Calculated properties

amorphous Ti58Nb23Bi14Si5 oxide was studied in r2SCAN with HSE06's shift (remark: a learned potential made the glass), where its computed E$_{g}$ (Tauc) equals 3.875 eV and its index of refraction (n) for 633 nm light equals 2.334.
Co$_{4}$CuAgAl$_{2}$ (space group Cmmm) was studied in DFT-r2SCAN (remark: doubtful: two programs disagree under PBEsol), where its cell length b equals 7.195 Å.